Bi3As5Se12 (space group Pm, No. 6) by PET-OMAD-S (machine-learned potential) → volume of the conventional unit cell 516.4 Å³, number of atoms in the cell 20
intermetallic WTc3 (space group P63/mmc, No. 194) by r²SCAN → volume of the conventional unit cell (8 atoms) 117.4 Å³
KSi2P3 (space group C2/c) by rVV10 → volume of the conventional unit cell (96 atoms) 2198 Å³
chromium cadmium carbide Cr2CdC (space group R3m, No. 160) by PBEsol → volume of the conventional unit cell (hexagonal axes, Z = 3) 143.6 Å³
intermetallic HoPt2 (space group Fd-3m, No. 227) by vdW-DF2 → volume of the conventional unit cell 491.5 Å³, number of atoms in the cell 24
BaCaTi2O6 (space group Cm) by rigid-ion Morse (force field) (remark: doubtful) → volume of the conventional unit cell 242.3 Å³, number of atoms in the cell 20, volume per atom 12.11 Å³
iridium phosphide IrP (space group Pnma, No. 62) by SevenNet-0 (machine-learned potential) (remark: doubtful: it relaxed to a cell whose proportions differ from the given one's by over 8%) → volume of the conventional unit cell 123.8 Å³, number of formula units Z 4
layered perovskite KLaTiO4 by PET-OMat-S (machine-learned potential) → volume of the conventional unit cell 204.2 Å³, number of formula units Z 2
tungsten zirconium selenide WZrSe4 (space group Pmn21, No. 31) by rev-vdW-DF2 → volume of the conventional unit cell (Z = 2) 269.6 Å³
Y4RuIn2 (space group C2/m) by r²SCAN → volume of the conventional unit cell 376.3 Å³, number of formula units Z 2
HgGaSTe (space group P-3m1, No. 164) by vdW-DF3-opt2 → volume of the conventional unit cell (8 atoms) 203.4 Å³
Hf3ZrCN3 (space group Cm) by PBE → volume of the conventional unit cell (16 atoms) 193.2 Å³
wurtzite MgTe (space group P63mc) by SevenNet-0 (machine-learned potential) → volume of the conventional unit cell (4 atoms) 138.3 Å³
Ce3Ag4Sn4 (space group Immm) by r²SCAN → volume of the conventional unit cell 545.8 Å³, number of formula units Z 2
HfSnS2Se2 (space group P3m1, No. 156) by r²SCAN+D3(BJ) → volume of the conventional unit cell (6 atoms) 145.3 Å³, volume per atom 24.21 Å³
platinum palladium selenide PtPdSe4 (space group P21/c, No. 14) by rVV10 → volume of the conventional unit cell 280.4 Å³, number of formula units Z 2, volume per atom 23.37 Å³
intermetallic CaIr4Ga4 (space group I4/mmm, No. 139) by r²SCAN → volume of the conventional unit cell (18 atoms) 290.9 Å³, volume per atom 16.16 Å³
sodium niobium oxide NaNb2O4 (space group Pnnm, No. 58) by r²SCAN → volume of the conventional unit cell (Z = 2) 177.7 Å³
barium strontium calcium arsenide Ba2SrCa3As6 (space group R32, No. 155) by LDA → volume of the conventional unit cell (hexagonal axes) 1027 Å³, number of atoms in the cell 36, volume per atom 28.53 Å³
Ga7AlP3As5 (space group Cm, No. 8) by PET-OMAD-S+D3(BJ) (machine-learned potential) → volume of the conventional unit cell (32 atoms) 674.8 Å³
hafnium gallium silicide HfGaSi (space group Imma, No. 74) by PET-OMat-S (machine-learned potential) → volume of the conventional unit cell 195.3 Å³, number of formula units Z 4
iron vanadium selenide Fe4VSe5 (space group P21/m, No. 11) by r²SCAN+rVV10 → volume of the conventional unit cell 397.4 Å³, number of formula units Z 2
LiBSe2 (space group I-42d, No. 122) by HSE06 → volume of the conventional unit cell 281.0 Å³, number of formula units Z 4
hafnium tantalum niobium carbide Hf3TaNb2C6 (space group P-3m1, No. 164) by PBE → volume of the conventional unit cell 142.3 Å³, number of formula units Z 1
intermetallic MoRu (space group Pmma, No. 51) by PBEsol → volume of the conventional unit cell 57.35 Å³, number of atoms in the cell 4
magnesium gold antimonide MgAuSb (space group F-43m, No. 216) by r²SCAN → volume of the conventional unit cell 271.3 Å³, number of formula units Z 4, volume per atom 22.61 Å³
K6O2BrI (space group P4/mmm, No. 123) by PBE → volume of the conventional unit cell 303.0 Å³, number of formula units Z 1
Mn3Cr4Fe3CoSi5 (space group R3m, No. 160) by MACE-MPA-0 (machine-learned potential) → volume of the conventional unit cell (hexagonal axes) 539.5 Å³, number of formula units Z 3, volume per atom 11.24 Å³
Sc2OsNi (space group P4/mmm) by HSE06 → volume of the conventional unit cell (Z = 1) 64.50 Å³
V2Te2O9 (space group Fdd2, No. 43) by r²SCAN → volume of the conventional unit cell 1381 Å³, number of formula units Z 8
VCo2Zn (space group P4/mmm) by HSE06 → volume of the conventional unit cell (Z = 1) 45.78 Å³
indium aluminum nitride In2AlN3 (space group C2/m, No. 12) by PET-OMat-S (machine-learned potential) → volume of the conventional unit cell (Z = 4) 280.9 Å³